Calculations on Hf2SnC (R3m) with r2SCAN yield a Hf 5d PDOS per atom integrated over occupied states of 3.0, a mean energy of the filled hafnium 5d states measured from the Fermi level of -3.14 eV, a Sn 5s PDOS per atom integrated over occupied states of 1.4, a mean energy of the filled tin 5s states measured from the Fermi level of -7.75 eV, a Sn 5p PDOS per atom integrated over occupied states of 2.7 and a mean energy of the filled tin 5p states measured from the Fermi level of -3.31 eV. With r2SCAN, we obtain for CaLa<sub>2</sub>MgIr (P4/mmm) a plasma frequency of 3.17 eV, a square root of the mean-square Fermi velocity of 4.80 ×10⁵ m/s, a product of resistivity and mean free path of 25.3 ×10⁻¹⁶ Ω m², a ħω_p,min of 2.70 eV, an ω<sub>p</sub>,max of 3.38 eV and a product of resistivity and electron mean free path along the most favourable axis of 22.6 ×10⁻¹⁶ Ω m². With r2SCAN, we obtain for Ti<sub>3</sub>Pt<sub>4</sub>Zn<sub>2</sub> (C2/m) a Ti 3d PDOS per atom integrated over occupied states of 2.8, a mean energy of the filled titanium 3d states measured from the Fermi level of -2.61 eV, a Pt 5d PDOS per atom integrated over occupied states of 9.0, a mean energy of the filled platinum 5d states measured from the Fermi level of -4.06 eV, a Zn 3d PDOS per atom integrated over occupied states of 10 and a mean energy of the filled zinc 3d states measured from the Fermi level of -7.56 eV. With HSE06, we obtain for the (101) facet of BaBiO(BO<sub>3</sub>) (Pnma) (terminated by 2 O, with O beneath, from the bulk band edges) a surface EA of 1.59 eV. With r2SCAN, we obtain for Pd<sub>3</sub>Bi<sub>2</sub>Sb<sub>2</sub> (C2/m) a Sb NQCC (absolute value) of 79.2 MHz and a highest nuclear quadrupole resonance frequency of antimony of 23.3 MHz. Calculations on Rb<sub>2</sub>MnS<sub>2</sub> (Ibam) (temperature: 300 K) with r²SCAN+rVV10 yield a wavenumber below which modes carry 50% of the heat in a polycrystal with 100 nm grains of 40 1/cm and a wavenumber below which modes carry 90% of the heat in a polycrystal with 100 nm grains of 139 1/cm. With r²SCAN+rVV10, we obtain for Mg<sub>2</sub>NiP<sub>2</sub> (Cmmm) a heat of formation of -0.47 eV per atom. With r²SCAN+U+rVV10, we obtain for KTiVBr<sub>6</sub> (C2/c) a mean Ti spin magnetic moment including the spin polarization it induces of 1 μB and a mean V spin magnetic moment including the spin polarization it induces of 3 μB.